Crystal; Symmetry; Case; Method; Remark; Result
Mn3PdO8; R-3m, no. 166; -; r2SCAN+U+rVV10; -; "electron effective mass for density of states calculations 2.9 m0; 300 K effective density of conduction-band states NC 1.2e+20 cm^-3; ΔE to next CB (same spin) 0.07 eV; separation between the spin-up and spin-down conduction band minima 0.00 eV; hole effective mass 3.9 m0; valence-band density-of-states effective mass 8.1 m0"
maricite-type AgMgVO4; -; Mg-site Ni; HSE06; -; "trap level Et − Ev (0/−1) 3.55 eV; trap depth Ec − Et (0/−1) 0.27 eV"
Sr3ZnON2; P4/mmm, no. 123; -; r²SCAN; -; "magnitude of CQ(O) 1.36 MHz; O NQR frequency ν_NQR (highest line) 0.409 MHz; EFG tensor eigenvalue Vzz for N 3.51 ×10²¹ V/m²; N quadrupolar asymmetry parameter ηQ 0.00; magnitude of CQ(N) 1.74 MHz; N NQR frequency ν_NQR (highest line) 1.30 MHz"
Nb9Ni4Ge; I4/mcm, no. 140; -; r²SCAN; -; "shortest Ge–Ge distance 2.52 Å; shortest Nb–Nb distance 2.52 Å; shortest Ni–Ni distance 2.52 Å"
alpha-stannous oxide; P4/nmm, no. 129; vacancy-vacancy pair (v_{Sn}–v_{Sn}); HSE06; v_Sn–v_Sn(-4) may not be converged; spin magnetic moment in the -4 charge state 0 μB
NiGa2S4 (nickel gallium sulfide); P-3m1, no. 164; for T = 300 K; r2SCAN+rVV10; -; "frequency below which phonons contribute 50% of κL in 100 nm grains 89 1/cm; frequency below which phonons contribute 90% of κL in 100 nm grains 140 1/cm"
monoclinic Sr2CdWO6; -; -; r²SCAN; -; "electronic part of the relative permittivity (εel) 4.34; lattice contribution to the permittivity ε_latt 17.7; real part of the refractive index 2.08; optical anisotropy Δn 0.015; reflectivity below the band gap 0.123; αe 17.2 Å³ per formula unit"
SnSi5; P3m1; -1.5% biaxial strain in the (0001) plane; r²SCAN; -; "energy relative to the unstrained structure 6.303 meV atom⁻¹; avg. in-plane stress (+ = tension) -3.082 GPa"
Sr6CdZr(BO3)6; R-3, no. 148; -; r2SCAN + spin-orbit coupling; -; "magnitude of the valence-band spin splitting 0.00 meV; coefficient α of the SOC-induced valence-band spin splitting 0.00 eV Å; SOC-induced conduction-band spin splitting 0.00 meV; spin-splitting coefficient αCB 0.00 eV Å"
AgCuS4; P2/c; -; r²SCAN; -; calculated energy band gap 0.00 eV
LaCuS2 (001) surface; P21/c, no. 14; terminated by half a layer of S, with Cu beneath; r²SCAN; -; outward relaxation of surface S atoms relative to the slab center -0.08 Å
Y3GaO6; Cmc21; at 600 K; r²SCAN; -; "phonon thermal conductivity along the a axis 3.0 W/m-K; κ_lat (b axis) 2.4 W/m-K; lattice thermal conductivity κl in the c direction 3.7 W/m-K"